Formula  Symmetry  System  Method  Mean lattice thermal conductivity in r2SCAN at 300 K [W/(m K)]  Lattice thermal conductivity in its worst direction at 300 K by the Boltzmann equation in r2SCAN [W/(m K)]  Ratio of the best direction's lattice thermal conductivity to the worst's at 300 K by the Boltzmann equation in r2SCAN  Mean width of the phonons, as a share of their frequency, at 300 K by the Boltzmann equation in r2SCAN [%]  Share of the lattice thermal conductivity that is tunnelling between modes at 300 K by the Boltzmann equation in r2SCAN [%]
orthorhombic ZnSiN2  No. 33  temperature: 300  Boltzmann equation in r2SCAN  55.5  51.23  1.17  0.76  0.40
Al2Rh4O9  No. 150  temperature: 300  Boltzmann equation in r2SCAN  19.3  17.52  1.15  0.70  2.51
LuCuO2  R-3m  temperature: 300  Boltzmann equation in r2SCAN  20.5  19.37  1.17  1.50  0.46
La2ScAlO6  No. 14  temperature: 300  Boltzmann equation in r2SCAN  4.7  4.12  1.26  2.38  12.47